First-principles data

With r2SCAN+U, we obtain for RbNiAsF6 in P3 a site moments (Ni) of 1.72 μB.
With DFT-r2SCAN, we obtain for Sc2Ni9Al in P4/mmm an elastic constant (C11) of 249 GPa, an elastic constant (C12) of 129 GPa, an elastic constant (C13) of 141 GPa, an elastic constant (C33) of 240 GPa, an elastic constant (C44) of 116 GPa and an elastic constant (C66) of 110 GPa.
Calculations on Cu3AlNi2 in P3m1 with DFT-PBEsol yield a transverse speed of sound in a polycrystal of 2.837 km/s and an elastic Debye temperature of 419.8 K.
Calculations on InGa2BP4 in R3m (+0.5% biaxial strain parallel to (0001)) with GFN1-xTB (tight binding) yield a lowest optical phonon at the zone centre (negative if imaginary) of 44.23 cm⁻¹.
With r2SCAN+U, we obtain for Cd2Mn3O8 in C2/m (temperature: 300) a share of the heat-carrying phonons' scattering that is by four-phonon collisions at 300 K by the Boltzmann equation in r2SCAN+U of 4.7 % and a free path beyond which half of the heat is carried at 300 K by the Boltzmann equation in r2SCAN+U of 59.9 nm.
With r2SCAN+rVV10 with HSE06 band edges, we obtain for Li substituting for Mg in MgCd3S4 in P-43m a zero phonon line (electron capture at charge 0) of 2.20 eV, a relaxation energy (electron capture at charge 0) of 0.67 eV, a mean phonon energy (electron capture at charge 0) of 22 meV, a lower bound on the Huang Rhys factor (electron capture at charge 0) of 29.8, a classical barrier to nonradiative capture (electron capture at charge 0) of 0.87 eV and an emission peak if radiative (electron capture at charge 0) of 1.53 eV.
With DFT-r2SCAN, we obtain for monoclinic ThC2 a shear modulus of 51.8 GPa, a Young's modulus of 136 GPa, a Poisson ratio of 0.32, a density of 9.05 g/cm³, a hydrostatic bulk modulus of 122 GPa and a universal anisotropy index of 2.1. In experiments on ThC2 (C2/c), the density is 8.96 g/cm³ (monoclinic).
With PET-OMat-S (machine-learned potential), we obtain for TaPtSi in P6_3mc an energy of formation of -0.54 eV per atom.
Calculations on NiAs-type SnCu with BEEF-vdW yield a lowest optical phonon at the zone centre (negative if imaginary) of 96.75 cm⁻¹.
With DFT-r2SCAN, we obtain for Sr2ZnUO6 in P2_1/c a rms displacement at 298 K (U, a) of 0.064 Å, a rms displacement at 298 K (U, b) of 0.063 Å, a rms displacement at 298 K (U, c) of 0.062 Å, a rms displacement at 298 K (O, a) of 0.097 Å, a rms displacement at 298 K (O, b) of 0.100 Å and a rms displacement at 298 K (O, c) of 0.097 Å.
Calculations on Ta2PtAl in Immm with DFT-r2SCAN yield a colour CIELAB (L*) of 78, a colour CIELAB (a*) of 2, a colour CIELAB (b*) of -1 and a colour CIELAB (C*) of 3.
With DD-RSH-CAM, we obtain for Cd substituting for Ga in alpha-GaN an emission width at 300 K (electron capture at charge 0) of 0.44 eV.